DFT results

According to r2SCAN, Sr2Pd3AuAs4 (P-4m2) has an energy above hull of 45 meV/atom, a cohesive energy of 3.85 eV/atom, a states at Fermi level of 0.33 per eV per atom, an unenhanced Sommerfeld coefficient of 7.8 mJ/(mol K²), a density of 8.06 g/cm³ and a formation energy with spin-orbit coupling of -0.774 eV/atom.
According to r2SCAN, orthorhombic MnFe5Al6 (Cmmm) has an energy above hull of 0.0 meV/atom, a cohesive energy of 4.28 eV/atom, a states at Fermi level of 0.35 per eV per atom, an unenhanced Sommerfeld coefficient of 9.8 mJ/(mol K²) and a density of 5.30 g/cm³.
At the r2SCAN level, tetragonal V2NiSi (P4/mmm) shows an energy above hull of 51 meV/atom, a cohesive energy of 5.13 eV/atom, a states at Fermi level of 0.60 per eV per atom, an unenhanced Sommerfeld coefficient of 5.64 mJ/(mol K²) and a density of 6.43 g/cm³.
According to r2SCAN, Sr2AgRhO6 (P21/c) has an energy above hull of 56 meV/atom, a cohesive energy of 4.47 eV/atom, a states at Fermi level of 0.18 per eV per atom, an unenhanced Sommerfeld coefficient of 4.3 mJ/(mol K²) and a density of 6.06 g/cm³.
At the PBEsol+DMFT level, cubic Ni2AuGa (Fm-3m) shows an electronic heat capacity coefficient γ of 7.140 mJ/(mol K²).
At the r2SCAN level, orthorhombic FeCo6Rh (Amm2) shows an energy above hull of 54 meV/atom, a cohesive energy of 4.82 eV/atom, a states at Fermi level of 0.60 per eV per atom, an unenhanced Sommerfeld coefficient of 11.36 mJ/(mol K²) and a density of 9.25 g/cm³.
According to r2SCAN, tetragonal MgNiRh14 (P4/mmm) has an energy above hull of 38 meV/atom, a cohesive energy of 5.20 eV/atom, a states at Fermi level of 1.10 per eV per atom, an unenhanced Sommerfeld coefficient of 41.6 mJ/(mol K²) and a density of 11.56 g/cm³.
At the r2SCAN level, orthorhombic CaRuAl4 (Pmma) shows an energy above hull of 88 meV/atom, a cohesive energy of 4.27 eV/atom, a states at Fermi level of 0.47 per eV per atom, an unenhanced Sommerfeld coefficient of 6.60 mJ/(mol K²) and a density of 3.70 g/cm³.
According to r2SCAN, tetragonal Ti2NbGa2 (P4/mbm) has an energy above hull of 60 meV/atom, a cohesive energy of 4.73 eV/atom, a states at Fermi level of 0.92 per eV per atom, an unenhanced Sommerfeld coefficient of 10.85 mJ/(mol K²) and a density of 6.67 g/cm³.
According to r²SCAN+rVV10, monoclinic SnSbTe3 (P21/m) has an energy above hull of 8 meV/atom, a cohesive energy of 2.93 eV/atom, a states at Fermi level of 0.47 per eV per atom, an unenhanced Sommerfeld coefficient of 5.55 mJ/(mol K²), a density of 6.40 g/cm³ and a formation energy with spin-orbit coupling of -0.169 eV/atom.
According to r²SCAN+U, usovite-type Ba2CaCuCr2F14 has an isochoric heat capacity (50 K) of 90 J/(mol K), an isochoric heat capacity (100 K) of 214 J/(mol K), an isochoric heat capacity (200 K) of 360 J/(mol K), an isochoric heat capacity (298 K) of 422 J/(mol K), an isochoric heat capacity (600 K) of 476 J/(mol K) and an isochoric heat capacity (1000 K) of 490 J/(mol K).
At the r²SCAN+rVV10 level, monoclinic K2YPaSe4 (P2/m) shows an energy above hull of 32 meV/atom, a cohesive energy of 4.77 eV/atom, a states at Fermi level of 0.39 per eV per atom, an unenhanced Sommerfeld coefficient of 7.44 mJ/(mol K²), a density of 5.11 g/cm³ and a formation energy with spin-orbit coupling of -1.786 eV/atom.
At the PET-MAD, harmonic, at constant volume, on a structure that the potential relaxed and DFT didn't level, orthorhombic Cd2BeO3 (Pca21) shows a harmonic heat capacity at 298 K by a learned potential of 114.6 J/(mol K).
At the r²SCAN+rVV10 level, amorphous 57.1HfO2–23.8Nb2O5–12.2La2O3–6.8SiO2 (mol%) (remark: a learned potential made the glass) shows a vibrational entropy at 300 K of 2.49 k_B per atom and a zero-point energy of 68.7 meV/atom.
At the r²SCAN+rVV10, quasi-harmonic to first order, at constant pressure, with the electrons' part, if any level, PbBi2Te4 (R-3m) shows a heat capacity at constant pressure at 300 K by r2SCAN of 175.0 J/(mol K).
At the r2SCAN level, orthorhombic Mg2Ag5Sn2 (Amm2) shows an energy above hull of 108 meV/atom, a cohesive energy of 2.70 eV/atom, a states at Fermi level of 0.32 per eV per atom, an unenhanced Sommerfeld coefficient of 6.75 mJ/(mol K²), a density of 7.61 g/cm³ and a formation energy with spin-orbit coupling of -0.004 eV/atom.
According to r²SCAN+rVV10, rhombohedral GeSb3Se6 (R3) has an energy above hull of 117 meV/atom, a cohesive energy of 3.03 eV/atom, a states at Fermi level of 0.30 per eV per atom, an unenhanced Sommerfeld coefficient of 7.1 mJ/(mol K²), a density of 5.04 g/cm³ and a formation energy with spin-orbit coupling of -0.165 eV/atom.
At the PBEsol+DMFT level, orthorhombic PdInPb (Ima2) shows an electronic heat capacity coefficient γ of 2.382 mJ/(mol K²).
At the r2SCAN level, hexagonal Zr5ZnSb3 (P63/mcm) shows a vibrational entropy (50 K) of 26.1 J/(mol K), a vibrational entropy (100 K) of 101.7 J/(mol K), a vibrational entropy (200 K) of 225.9 J/(mol K), a vibrational entropy (298 K) of 308.7 J/(mol K), a vibrational entropy (600 K) of 461.7 J/(mol K) and a vibrational entropy (1000 K) of 575.1 J/(mol K).
According to r2SCAN, rhombohedral Sr2NBr (R-3m) has an isochoric heat capacity (50 K) of 34.4 J/(mol K), an isochoric heat capacity (100 K) of 65.2 J/(mol K), an isochoric heat capacity (200 K) of 86.8 J/(mol K), an isochoric heat capacity (298 K) of 93.2 J/(mol K), an isochoric heat capacity (600 K) of 98.0 J/(mol K) and an isochoric heat capacity (1000 K) of 99.2 J/(mol K).
According to PBEsol+DMFT, 2H-VS2 (P63/mmc) has an electronic heat capacity coefficient γ of 11.865 mJ/(mol K²).
According to r2SCAN, tetragonal Ta4BAs (P4/mcc) has an energy above hull of 105 meV/atom, a cohesive energy of 7.31 eV/atom, a states at Fermi level of 0.34 per eV per atom, an unenhanced Sommerfeld coefficient of 4.86 mJ/(mol K²), a density of 14.82 g/cm³ and a formation energy with spin-orbit coupling of -0.505 eV/atom.
According to r2SCAN, monoclinic Co2PdPt6 (C2/m) has an energy above hull of 39 meV/atom, a cohesive energy of 5.38 eV/atom, a states at Fermi level of 0.90 per eV per atom, an unenhanced Sommerfeld coefficient of 19.08 mJ/(mol K²), a density of 17.73 g/cm³ and a formation energy with spin-orbit coupling of -0.077 eV/atom.
According to r2SCAN, monoclinic Pa2C2S (C2/c) has an energy above hull of 0.0 meV/atom, a cohesive energy of 7.24 eV/atom, a states at Fermi level of 0.45 per eV per atom, an unenhanced Sommerfeld coefficient of 5.25 mJ/(mol K²), a density of 10.19 g/cm³ and a formation energy with spin-orbit coupling of -1.068 eV/atom.